r2SCAN meta-GGA gives N₅TiY₄ (I4) a formation energy per atom of -1.9 eV per atom. DFT (PBEsol) predicts that MgCdBe4Te6 (P3m1) has a formation energy per atom of -0.4 eV per atom. RPA@r2SCAN predicts that WMoS2Se2 (P-6m2) has a formation energy per atom of -0.9 eV per atom. r2SCAN+U gives Cr₃Fe₂O₁₆Pb₄Sb₃ (Cm) a formation energy per atom of -1.6 eV per atom. r2SCAN+rVV10 gives Bi₁₅Cl₁₅O₁₆Po₂ (P4mm) a formation energy per atom of -1.4 eV per atom. r2SCAN meta-GGA predicts that Hf₃N₂O₃ (Cmcm) has a formation energy per atom of -3.0 eV per atom. DFT (PBEsol) gives Na₂Rb₂Te₄Ti (C222) a formation energy per atom of -0.9 eV per atom. r2SCAN meta-GGA predicts that Au₈MgMn₂ (C2/m) has a formation energy per atom of -0.3 eV per atom. r2SCAN+rVV10 predicts that a random substitutional alloy of As₂Te₁.₁₁₁Se₁.₈₈₉ (C2/m) has a formation energy per atom of -0.1 eV per atom. r2SCAN meta-GGA predicts that InNiTi₂ (P4/mmm) has a formation energy per atom of -0.3 eV per atom. SevenNet-l3i5 (machine-learned potential) predicts that InV₃ (Cmmm) has a formation energy per atom of 0.1 eV per atom. r2SCAN meta-GGA gives Zr3Ti2Cu3 (Immm) a formation energy per atom of -0.1 eV per atom.